Computed values

When MgSe3Zn2 [#156] is calculated with LDA, the unit-cell volume is 137.4 Å³ and the number of formula units Z is 1. We ran PBE on wurtzite AsGa and found that its unit-cell volume is 94.76 Å³ and its number of formula units Z is 2. We ran PET-OMat-S (machine-learned potential) on GdB6 [Pm-3m] and found that its unit-cell volume (7 atoms) is 69.51 Å³ and its volume per atom is 9.929 Å³. When AuInSn [#12] is calculated with PBE, the unit-cell volume (Z = 4) is 297.8 Å³. We ran PBEsol on BrCl5Cs2Sn2 [#65] and found that its unit-cell volume is 685.4 Å³ and its number of formula units Z is 2. We ran MACE-MPA-0 (machine-learned potential) on O2Si [#9] and found that its unit-cell volume is 379.9 Å³ and its number of formula units Z is 8. When Br2PdS6 [#2] is calculated with rev-vdW-DF2, the unit-cell volume is 212.1 Å³, the number of formula units Z is 1 and the volume per atom is 23.57 Å³. When YScAlIn3Te6 [C2] is calculated with PBEsol, the unit-cell volume is 709.4 Å³, the number of formula units Z is 2 and the volume per atom is 29.56 Å³. When tetragonal FOY is calculated with r²SCAN, the unit-cell volume (Z = 2) is 80.11 Å³. We ran PBE on Li2O7SrTa2 [#139] and found that its unit-cell volume (24 atoms) is 292.2 Å³ and its volume per atom is 12.18 Å³. We ran r²SCAN on RbBiSbF7 [P21] and found that its unit-cell volume (20 atoms) is 363.4 Å³. When CGe3Si [#44] is calculated with r²SCAN, the unit-cell volume (Z = 4) is 349.2 Å³.